DFT results

[a calculation of effective masses (r2SCAN on HSE06's structure, without spin-orbit coupling)] SrCu2GeS4 in P3121: abs(E_c↑ − E_c↓) = 0.00 eV, vertical energy gap from the conduction band edge to the next band up = 0.58 eV, smallest energy separation to the next band among states near the valence band maximum = 0.00 eV, m_h* along the lightest direction = 0.81 mₑ, maximum eigenvalue of the hole effective-mass tensor = 7.76 mₑ, abs(E_v↑ − E_v↓) = 0.00 eV